ZnBe4Te4Se (R3m) by hybrid DFT (HSE06) → theoretical band gap 2.57 eV
rubidium gadolinium magnesium telluride RbGdMgTe3 (Cmcm) by r2SCAN+rVV10 → sizes of spin moments (with spin-orbit coupling, Gd) 7.00 μB
La-Y-Au-Bi compound LaYAu2Bi4 (P4mm) by r2SCAN+rVV10 → permittivity at 633 nm (ε1) -4.9, permittivity at 633 nm (ε2) 26
Np-Pt compound NpPt (Cmcm), (001) face, NpPt-terminated, with NpPt beneath by DFT (r2SCAN) → tensile surface stress averaged over directions 0.9 N/m
β-ErH2 (Fm-3m) by DFT (r2SCAN) → colour CIELAB (L*) 46, colour CIELAB (a*) -15, colour CIELAB (b*) -22, colour CIELAB (C*) 27
chromium tantalum carbide CrTaC2 (P4/mmm) by PBEsol+DMFT → largest lasting moment of a d shell in the paramagnet 1.686 μB, largest instantaneous moment of a d shell 2.414 μB
Nb-Co-Mo compound NbCo4Mo5 (P4/mmm) by DFT (PBEsol) → net moment 0.08 μB/atom
C10H6Br2N4 (P-1) by HSE06+D3 → theoretical smallest direct gap 2.563 eV
Cs3Sn2I2Cl5 (I4/mmm) by r2SCAN+rVV10 shifted to the HSE06 gap → theoretical onset above band gap 0.00 eV, onset of direct absorption at 10 per μm 2.55 eV, direct absorption at 589 nm 5.2 per μm, efficiency of an ideal solar cell 0.5 μm thick by direct absorption 27.0 %
AgSbTe (C2/m) by r2SCAN+rVV10 → interband ε2 (3 eV) 14, interband ε2 (5 eV) 5.2
Rb2LiAuH6 (I4/mmm) by PBEsol+D3 → theoretical band gap 2.50 eV
zirconium aluminum carbide Zr2Al4C5 (R-3m) by DFT (r2SCAN) → unscreened plasma energy of free electrons 2.35 eV, least unscreened plasma energy over polarisations 1.10 eV, lowest plasmon 19.95 eV, sunlight absorbed by an opaque piece 64 %, daylight through a 10 nm film 47 %, width of hyperbolic range 0.00 eV
indium silver bismuth antimonide In2Ag4BiSb (Amm2) by DFT (r2SCAN) → density 9.072 g/cm³, mean distance to the nearest neighbour 2.893 Å, lattice constant a 18.07 Å, lattice constant b 3.751 Å, lattice constant c 10.72 Å, mean distance from Ag to its 9 nearest neighbours 2.987 Å
Fe-Ni-Ir compound Fe3NiIr2 (Cmmm) by DFT (r2SCAN) → volume 12.7 Å³/atom
huntite-type NdGa3(BO3)4, Si(B) center, lattice site 9e (0.44, 0, 0.5), growth environment where the defect forms most readily by r2SCAN with HSE06 band edges (remark: further charges may be stable) → formation energy with Fermi level in mid gap 1.37 eV
Mg4MnV3(PO4)4(OH)F3 (P1) by r2SCAN+U → volume 12.2 Å³/atom